Calculated properties

* tetragonal actinium manganese germanide AcMnGe (No. 129): DFT-r2SCAN energy gain of noncollinear order over the lowest collinear state 0.0 meV per magnetic atom, energy gain of noncollinear order at fixed geometry 0.0 meV per magnetic atom, energy gain of noncoplanar order over the lowest coplanar or collinear state 0.0 meV per magnetic atom, energy gain of the lowest magnetic state found (collinear or noncollinear) over the trial's own order 0.0 meV per magnetic atom, net moment per magnetic atom from an unconstrained noncollinear calculation 0.00 μB, net magnetization after relaxing the spin orientations 0.00 T